Calculated properties

compound; symmetry; case; method; result; measured
Tl2MnZr2Se6; C2/m; -; r2SCAN+rVV10; net spin moment 0.00 Bohr magnetons per atom; -
IrCaSrO6; P-31c; -; DFT-r2SCAN; "Sr 4d partial density of states at the Fermi level per eV per Sr atom 0.13; Ca 3d partial density of states at the Fermi level per eV per Ca atom 0.081; Ir 5d partial density of states at the Fermi level per eV per Ir atom 1.60; O 2p partial density of states at the Fermi level per eV per O atom 0.46"; -
Ru2TaHf; P4/mmm; -; DFT-r2SCAN; "ε1 at 633 nm 13; imaginary part of the dielectric function at 633 nm 14"; -
Bi2Se5; C2/m; -; rVV10; min. optical phonon freq. at Γ (imag. as negative) -62.02 cm-1; -
zinc-blende MgSe; F-43m; -2.25% biaxial strain in the (110) plane; DFT-PBEsol; min. optical phonon freq. at Γ (imag. as negative) 276.2 cm-1; -
VRbP2S7; C2; -; r2SCAN+rVV10; "zz component of the Rb electric-field-gradient tensor in its principal axis system 3.02 ×10²¹ V/m²; asymmetry parameter of the electric field gradient at Rb 0.52; Rb NQCC (absolute value) 9.75 MHz; Rb NQR frequency ν_NQR (highest line) 5.09 MHz; zz component of the V electric-field-gradient tensor in its principal axis system -7.59 ×10²¹ V/m²; asymmetry parameter of the electric field gradient at V 0.23"; -
bixbyite-type Fe2O3; -; -; r2SCAN+U; "volumetric mass density 5.07 g cm⁻³; signed distance to the hull of all other phases (positive above) 39 meV atom⁻¹"; Fe2O3 (R-3c): density 5.3 g/cm³ (native mineral)
PtMn3As; P-4m2; -; DFT-HSE06; computed band gap 0.00 eV; -